Calculated properties

Task: estimate the DFT-r2SCAN result for alpha-sodium metavanadate.
Answer: hole effective mass perpendicular to the bc plane 3.2 m_e, hole effective mass along the b axis 6.2 m_e and hole effective mass along the c axis 26 m_e

Q: What does r2SCAN+rVV10 give for tetragonal SmPoCl (space group P4/nmm)?
A: The hole eff. mass (ab plane) is 0.26 m_e and the hole effective mass along the c axis is 2.1 m_e.

Task: estimate the r2SCAN+U result for orthorhombic sodium vanadyl phosphate (NaVO(PO4)) (space group Pnma).
Answer: hole effective mass along the b axis 7.7 m_e and hole effective mass along the c axis 39 m_e

Q: What does r2SCAN+U give for monoclinic MnCaGe2O6 (space group C2/c)?
A: The hole effective mass along a is 2.5 m_e and the hole effective mass along the b axis is 2.7 m_e.